First-principles data

## wurtzite boron nitride, -0.8% biaxial strain in the (11-20) plane
DFT (PBEsol) results
(11-20) out-of-plane strain: 0.177 %

## T2-Al2MgC2 (space group P-3m1), +1.6% biaxial strain in the (11-20) plane
DFT (PBEsol) results
(11-20) out-of-plane strain: -0.630 %